Within rVV10, C5H7Cl2N5 [Pnma] is found to have a unit-cell volume (Z = 4) of 810.2 Å³.
Within PET-OMat-S (machine-learned potential), Hg5S4Te [I-4m2] is found to have a unit-cell volume of 576.7 Å³ and a number of formula units Z of 2.
Within r2SCAN, VWSn2 [P-3m1] is found to have a volume of the conventional unit cell of 1921 Å³, a number of atoms in the cell of 80 and a volume per atom of 24.01 Å³.
Within r2SCAN, Ta3CN2 [C2/m] is found to have a cell volume V of 261.4 Å³ and a number of formula units Z of 4.
Within r2SCAN, Zr2PtGe [P2_1/m] is found to have a volume of the unit cell of 155.3 Å³ and a number of formula units Z of 2.
Al2Zr2O7 [C2/m] was studied in r2SCAN, where its unit cell volume equals 275.7 Å³ and its number of formula units Z equals 2.
Zn3Be2O5 [C2] was studied in r2SCAN, where its conventional cell volume (20 atoms) equals 189.6 Å³.
Within LDA, HgZn2S3 [R3m] is found to have a conventional cell volume (hexagonal axes) of 376.9 Å³, a number of formula units Z of 3 and a volume per atom of 20.94 Å³.
Within LDA, CaC2-III is found to have a conventional cell volume (Z = 4) of 181.8 Å³.
TcZnSn4 [I4/mcm] was studied in r2SCAN, where its unit-cell volume equals 511.0 Å³ and its number of atoms in the cell equals 24.
Cs2AgInCl6 double perovskite [Fm-3m] was studied in PBEsol, where its unit-cell volume (Z = 4) equals 1119 Å³.
Within r²SCAN+rVV10, C8H12Cl4FeN6 [P-1] is found to have a unit-cell volume of 325.2 Å³ and a number of formula units Z of 1.